crystal, space group, method, elastic constant C11 [GPa], elastic constant C12 [GPa], elastic constant C13 [GPa], elastic constant C33 [GPa], elastic constant C44 [GPa], elastic constant C66 [GPa]
Pb2Rh, #140, r2SCAN, 154, 62.4, 62.7, 144, 23.0, 41.4